Simulation summary

1. Ge3O8Sn [#65]: PET-OMAD-S (machine-learned potential) conventional cell volume (24 atoms) 242.2 Å³, volume per atom 10.09 Å³
2. GaAlB2Sb4 [Pmm2]: DFT-PBEsol conventional cell volume 183.9 Å³, number of formula units Z 1
3. GeSi5 [P3m1]: DFT-PBEsol conventional cell volume 122.5 Å³, number of atoms in the cell 6, volume per atom 20.42 Å³
4. zinc-blende GeC [F-43m]: PET-OMAD-S (machine-learned potential) conventional cell volume 95.08 Å³, number of atoms in the cell 8, volume per atom 11.89 Å³
5. CdHg5Se6 [#157]: DFT-HSE06 conventional cell volume (12 atoms) 353.4 Å³
6. Ga2AsBi [I-42d]: SevenNet-l3i5 (machine-learned potential) conventional cell volume (16 atoms) 456.0 Å³
7. C2SiW [#156]: MACE-MPA-0 (machine-learned potential) conventional cell volume 46.44 Å³, number of atoms in the cell 4
8. Fe4MnNi [#38]: DFT-r2SCAN (remark: doubtful) conventional cell volume (12 atoms) 143.8 Å³
9. CdO4Zn3 [#156]: PET-OMAD-S+D3(BJ) (machine-learned potential) conventional cell volume 100.3 Å³, number of atoms in the cell 8
10. Ca3ZnO4 [R-3m]: DFT-PBE conventional cell volume (hexagonal axes) 313.3 Å³, number of formula units Z 3
11. calcium dioxide [#141]: MACE-MPA-0 (machine-learned potential) conventional cell volume 199.7 Å³, number of formula units Z 4
12. wurtzite cadmium monosulfide: PBE+D3(BJ) conventional cell volume (4 atoms) 99.80 Å³
13. Ge3Mg2Ni4Zn [#115]: DFT-r2SCAN conventional cell volume (10 atoms) 146.0 Å³
14. AgAl3Ti2 [#156]: DFT-PBEsol conventional cell volume (Z = 1) 98.56 Å³, volume per atom 16.43 Å³
15. SrTiSb [I4/mmm]: MACE-MPA-0 (machine-learned potential) conventional cell volume 331.6 Å³, number of formula units Z 4
16. La3MnSi2 [#62]: DFT-r2SCAN conventional cell volume 651.1 Å³, number of formula units Z 4, volume per atom 27.13 Å³